DFT results

orthorhombic PtIrNiHf in Pmmm, no. 47 | r²SCAN | net magnetization 0.17 Bohr magnetons per atom
HfN2 in I4/mcm | r²SCAN | net magnetization 0.00 Bohr magnetons per atom
orthorhombic CuCaGe3 in Cmmm, no. 65 | r²SCAN | net magnetization 0.00 Bohr magnetons per atom
monoclinic PdCu3SbSe5 in P2_1/m, no. 11 | r²SCAN+rVV10 | net magnetization 0.00 Bohr magnetons per atom
tetragonal Tl5Te2Cl in I4/mcm, no. 140 | r²SCAN+rVV10 | net magnetization 0.00 Bohr magnetons per atom
triclinic AlGaPtO5 in P-1, no. 2 | r²SCAN | net magnetization 0.00 Bohr magnetons per atom
tetragonal NbZr2Ge2 in P4/mbm, no. 127 | r²SCAN | net magnetization 0.00 Bohr magnetons per atom
orthorhombic Sc3S in Cmcm, no. 63 | r²SCAN | net magnetization 0.00 Bohr magnetons per atom
hexagonal In2FeHf6 in P-62m, no. 189 | r²SCAN | net magnetization 0.00 Bohr magnetons per atom
CrGaF6 in R-3 | r²SCAN | net magnetization 0.37 Bohr magnetons per atom
Ir2Al in Pnma | r²SCAN | net magnetization 0.00 Bohr magnetons per atom
orthorhombic NiCo5 in Cmmm, no. 65 | r²SCAN | net magnetization 1.66 Bohr magnetons per atom
L21 Au2MnIn, on the lattice of MgMnAu2 | TM | net magnetization 0.97 Bohr magnetons per atom
Ba4Cr2TaS9 in P321 | r²SCAN | net magnetization 0.31 Bohr magnetons per atom
C4H12Br4FeP in F-43m, +2% biaxial strain in the (001) plane | r²SCAN+D3(BJ) | net magnetization 0.23 Bohr magnetons per atom
rhombohedral Ti6Zr2EuBa7O24 in R3m, no. 160 | r²SCAN (remark: the magnetic order is undecided) | net magnetization 0.17 Bohr magnetons per atom
β′-MoO3 | r²SCAN+U | net magnetization 0.00 Bohr magnetons per atom
VMnAl in I4mm | r²SCAN | net magnetization 0.00 Bohr magnetons per atom
CuF in F-43m | r²SCAN0 | net magnetization 0.00 Bohr magnetons per atom
tetragonal Mn2TiSc in P4/mmm, no. 123 | r²SCAN+SOC (remark: doubtful) | net magnetization 0.84 Bohr magnetons per atom
kesterite-type SnMgCu2Se4 | HSE | net magnetization 0.00 Bohr magnetons per atom
monoclinic CoCaF5 in C2/m, no. 12, -2% biaxial strain in the (001) plane | r²SCAN | net magnetization 0.00 Bohr magnetons per atom
Y3MgAg in Cmcm | r²SCAN | net magnetization 0.27 Bohr magnetons per atom
L12 GaPu3, (111) surface plane, 10.3 Å film | GGA-PBEsol (remark: not the ground state; doubtful) | net magnetization 4.24 Bohr magnetons per atom